First-principles data

formula, space group, functional, result
Ruddlesden-Popper Ca₄Ti₃O₁₀, -, r²SCAN shifted to the HSE06 gap, refractive index at 589 nm for light polarized along a 2.21; b-axis refractive index at 589 nm 2.21; c-axis refractive index at 589 nm 2.23
Tl3TiCl6, P21/c, r²SCAN+U+rVV10 shifted to the HSE06 gap, index of refraction at 589 nm for light polarized perpendicular to the ab-plane 2.07; refractive index at 589 nm for light polarized along a 2.08; b-axis refractive index at 589 nm 2.11
C₁₈H₁₆O₄, "P1̄, No. 2", r²SCAN+rVV10 shifted to the HSE06 gap, RI at 589 nm (vibration direction 49° from a) 1.58; RI at 589 nm (vibration direction 43° from a) 1.92; index of refraction at 589 nm for light polarized 29° from the c-axis 1.96
LaAsP4, P21/m, r²SCAN shifted to the HSE06 gap, c-axis refractive index at 589 nm 3.47; n(589 nm) for E ⊥ bc 3.84; b-axis refractive index at 589 nm 3.86
Li₇NbO₆, "R3, No. 146", r²SCAN shifted to the HSE06 gap, index of refraction at 589 nm for light polarized perpendicular to the c-axis 1.87; c-axis refractive index at 589 nm 1.91
C₈H₁₂O₃, "P1̄, No. 2", r²SCAN+rVV10 shifted to the HSE06 gap, index of refraction at 589 nm for light polarized 38° from the c-axis 1.54; RI at 589 nm (vibration direction 8° from a) 1.61; refractive index for 589 nm light polarised at an angle of 41° to the b-axis 1.64
C₁₄H₂₀Se₄, "P2₁/c, No. 14", r²SCAN+rVV10 shifted to the HSE06 gap, RI at 589 nm (vibration direction 36° from a) 1.74; b-axis refractive index at 589 nm 1.95; index of refraction at 589 nm for light polarized 35° from the c-axis 2.07
SrMn(AsO₄)₂, "C2/m, No. 12", r²SCAN+U shifted to the HSE06 gap, RI at 589 nm (vibration direction 22° from a) 1.98; b-axis refractive index at 589 nm 2.00; index of refraction at 589 nm for light polarized 18° from the c-axis 2.03
Cs3NdAc2Se6, C2/m, r²SCAN+rVV10 shifted to the HSE06 gap, index of refraction at 589 nm for light polarized perpendicular to the ab-plane 2.26; b-axis refractive index at 589 nm 2.36; refractive index at 589 nm for light polarized along a 2.36
Mg₂Si₂AsP₃, "C2, No. 5", r²SCAN shifted to the HSE06 gap, b-axis refractive index at 589 nm 3.06; index of refraction at 589 nm for light polarized 5° from the c-axis 3.06; refractive index at 589 nm nearly normal to the bc plane 3.12
K₂LiFeH₆, "P3̄m1, No. 164", r²SCAN shifted to the HSE06 gap, index of refraction at 589 nm for light polarized perpendicular to the c-axis 1.66; c-axis refractive index at 589 nm 1.72
RbLiSe, "P4/nmm, No. 129", r²SCAN+rVV10 shifted to the HSE06 gap, index of refraction at 589 nm for light polarized perpendicular to the c-axis 2.07; c-axis refractive index at 589 nm 2.08
C₁₆H₂₄Br₂O₈, "P1̄, No. 2", r²SCAN+rVV10 shifted to the HSE06 gap, refractive index for 589 nm light polarised at an angle of 38° to the b-axis 1.60; RI at 589 nm (vibration direction 42° from a) 1.72; index of refraction at 589 nm for light polarized 19° from the c-axis 1.80
K₂Np₃O₈(TeO₃)₂, "P1̄, No. 2", r²SCAN shifted to the HSE06 gap, index of refraction at 589 nm for light polarized 7° from the c-axis 1.88; refractive index for 589 nm light polarised at an angle of 38° to the b-axis 1.96; RI at 589 nm (vibration direction 22° from a) 2.01
RbTlGeI₄, "I4mm, No. 107", r²SCAN+rVV10 shifted to the HSE06 gap, index of refraction at 589 nm for light polarized perpendicular to the c-axis 3.09; c-axis refractive index at 589 nm 2.60
RbNaReH₉, "Pnma, No. 62", r²SCAN shifted to the HSE06 gap, refractive index at 589 nm for light polarized along a 1.78; b-axis refractive index at 589 nm 1.77; c-axis refractive index at 589 nm 1.78
CsCaBi, P4/nmm, r²SCAN+rVV10 shifted to the HSE06 gap, index of refraction at 589 nm for light polarized perpendicular to the c-axis 3.27; c-axis refractive index at 589 nm 3.39
Na₃Th(CO₃)₄, "R32, No. 155", r²SCAN shifted to the HSE06 gap, index of refraction at 589 nm for light polarized perpendicular to the c-axis 2.42; c-axis refractive index at 589 nm 1.52
NaLi₂CoF₆, "P1, No. 1", r²SCAN+U shifted to the HSE06 gap, RI at 589 nm (vibration direction 55° from a) 1.47; refractive index for 589 nm light polarised at an angle of 30° to the b-axis 1.47; index of refraction at 589 nm for light polarized 30° from the c-axis 1.53
BaSr11Al4O16F4, P422, r²SCAN shifted to the HSE06 gap, index of refraction at 589 nm for light polarized perpendicular to the c-axis 1.79; c-axis refractive index at 589 nm 1.77
C₁₂H₃₀N₂O₇, "R3, No. 146", r²SCAN+rVV10 shifted to the HSE06 gap, index of refraction at 589 nm for light polarized perpendicular to the c-axis 1.59; c-axis refractive index at 589 nm 1.61
Ag₂Hg₂US₆, "C2/m, No. 12", r²SCAN+rVV10 shifted to the HSE06 gap, b-axis refractive index at 589 nm 2.18; RI at 589 nm (vibration direction 49° from a) 3.05; index of refraction at 589 nm for light polarized 37° from the c-axis 3.35
Cs₃RbPo₂, "P4̄m2, No. 115", r²SCAN+rVV10 shifted to the HSE06 gap, index of refraction at 589 nm for light polarized perpendicular to the c-axis 2.15; c-axis refractive index at 589 nm 2.16
Ba(BF₄)F, "Amm2, No. 38", r²SCAN shifted to the HSE06 gap, refractive index at 589 nm for light polarized along a 1.45; b-axis refractive index at 589 nm 1.47; c-axis refractive index at 589 nm 1.46
C₈H₁₆Br₄S₂Te, "P2₁/c, No. 14", r²SCAN+rVV10 shifted to the HSE06 gap, RI at 589 nm (vibration direction 33° from a) 2.32; index of refraction at 589 nm for light polarized 53° from the c-axis 2.42; b-axis refractive index at 589 nm 2.50
KMn₅S₈, "P1̄, No. 2", r²SCAN shifted to the HSE06 gap, index of refraction at 589 nm for light polarized 49° from the c-axis 2.07; RI at 589 nm (vibration direction 46° from a) 2.65; refractive index for 589 nm light polarised at an angle of 41° to the b-axis 3.22
C₁₀H₁₀CoI, "Cmcm, No. 63", r²SCAN+rVV10 shifted to the HSE06 gap, refractive index at 589 nm for light polarized along a 2.16; b-axis refractive index at 589 nm 1.83; c-axis refractive index at 589 nm 1.82
Cs₂Li₂PaS₄, "C2/m, No. 12", r²SCAN+rVV10 shifted to the HSE06 gap, index of refraction at 589 nm for light polarized 4° from the c-axis 2.08; b-axis refractive index at 589 nm 2.16; refractive index at 589 nm nearly normal to the bc plane 2.19
RbNaNpCl₆, "P3̄1c, No. 163", r²SCAN+rVV10 shifted to the HSE06 gap, index of refraction at 589 nm for light polarized perpendicular to the c-axis 1.65; c-axis refractive index at 589 nm 1.64
CaZnSiO4, Cmcm, r²SCAN shifted to the HSE06 gap, refractive index at 589 nm for light polarized along a 1.72; b-axis refractive index at 589 nm 1.75; c-axis refractive index at 589 nm 1.76
RbYPuBr₆, "P3̄1c, No. 163", r²SCAN+rVV10 shifted to the HSE06 gap, index of refraction at 589 nm for light polarized perpendicular to the c-axis 1.31; c-axis refractive index at 589 nm 1.78
K₂LaP₂S₇, "P2₁/c, No. 14", r²SCAN+rVV10 shifted to the HSE06 gap, index of refraction at 589 nm for light polarized 35° from the c-axis 2.18; b-axis refractive index at 589 nm 2.24; RI at 589 nm (vibration direction 52° from a) 2.30